Ga4As3P in P-43m / DFT-LDA / bulk elastic modulus: 80 GPa
Dy<sub>2</sub>Fe<sub>2</sub>Si<sub>2</sub>C in C2/m, no. 12 / r2SCAN meta-GGA / bulk elastic modulus: 110 GPa
ZrTiSbP in P-3m1, no. 164 / r2SCAN meta-GGA / bulk elastic modulus: 120 GPa
ThRhSn in P-62m, no. 189 / r2SCAN+rVV10 / bulk elastic modulus: 133 GPa